DFT results

Task: estimate the PET-OMAD-S (machine-learned potential) result for CaLiBi (space group I4/mmm).
Answer: unit cell volume (12 atoms) 321.2 Å³

Task: estimate the SevenNet-l3i5 (machine-learned potential) result for beta-AlLuB4.
Answer: volume of the conventional unit cell (Z = 4) 237.0 Å³

Q: What does PET-MAD-S 1.6 (machine-learned potential) give for Bi2SbTe (space group No. 166) (remark: doubtful: it relaxed to a cell whose proportions differ from the given one's by over 8%)?
A: The cell volume (hexagonal axes) is 391.7 Å³, the number of formula units Z is 3 and the volume per atom is 32.64 Å³.

Task: estimate the r²SCAN result for Ir4Zr3HfCa2 (space group No. 21).
Answer: cell volume 446.2 Å³, number of formula units Z 2 and volume per atom 22.31 Å³

Q: What does SevenNet-0 (machine-learned potential) give for BaCaRu2O6 (space group I-42m)?
A: The unit cell volume is 253.5 Å³ and the number of formula units Z is 2.

Task: estimate the MACE-MPA-0 (machine-learned potential) result for Al4Ni3Ag3La2 (space group No. 38).
Answer: unit-cell volume 439.5 Å³ and number of atoms in the cell 24

Q: What does DFT-LDA give for AgAl (space group Fd-3m)?
A: The unit cell volume is 260.1 Å³, the number of formula units Z is 8 and the volume per atom is 16.26 Å³.

Task: estimate the BLYP result for Y3Au2Ga (space group P4/mmm).
Answer: unit-cell volume 146.6 Å³ and number of formula units Z 1

Task: estimate the r²SCAN result for Sc2Fe2Ga (space group Immm).
Answer: cell volume V 167.1 Å³ and number of formula units Z 2

Task: estimate the GGA-PBEsol result for rock-salt germanium monosulfide (space group No. 225).
Answer: unit cell volume (8 atoms) 151.8 Å³

Q: What does SevenNet-l3i5 (machine-learned potential) give for bismuth niobate (space group No. 65)?
A: The cell volume is 175.1 Å³ and the number of atoms in the cell is 12.

Task: estimate the HSE result for SnGaBaH (space group No. 156).
Answer: volume of the unit cell (Z = 1) 96.60 Å³